When Ca3GeTe4 in Pmn2_1 is calculated with r2SCAN+SOC, the magnitude of the valence-band spin splitting is 15 meV, the VB spin-splitting coefficient α is 0.36 eV Å and the magnitude of the conduction-band spin splitting is 7 meV.